[HSE06] AuLaSe2 (No. 58): unit cell volume (8 atoms) = 230.3 Å³
[r2SCAN+D3(BJ)] Ti2CF2 (No. 164): unit-cell volume = 55.22 Å³, number of formula units Z = 1
[r²SCAN] Ti4CaBa3O12 (No. 99): conventional cell volume = 253.8 Å³, number of formula units Z = 1, volume per atom = 12.69 Å³
[vdW-DF2] SbGaO2S (P4mm): cell volume = 86.36 Å³, number of atoms in the cell = 5